Computed values

According to r2SCAN meta-GGA, the 121Sb Mössbauer spectrum of Dy3Au3Sb4 [I-43d] has a Sb isomer shift δ (vs. InSb) of 0.48 mm/s, an eQV_zz(Sb) of 9.71 mm/s, a principal EFG component Vzz at the Sb site of -22.1 ×10²¹ V/m² and an electric field gradient asymmetry η at the antimony nucleus of 0.00.

According to r2SCAN meta-GGA, LaZn₃As₃ [Ama2, no. 40] has a hull distance of 9 meV/atom, a cohesive energy of 3.14 eV/atom and a density ρ of 5.94 g/cm^3.

At the r2SCAN meta-GGA level, a neutral S vacancy (V_{S}) in vasilite (Pd₁₆S₇) (6b lattice site, (x, y, z) = (0, 0.5, 0.5), S-rich chemical potential limit) shows a defect formation energy of 2.8 eV.

At the r2SCAN+rVV10 level, CrSI [Pmmn, no. 59] (remark: the magnetic order is undecided) shows a total magnetic moment per atom of 1.0 μB per atom.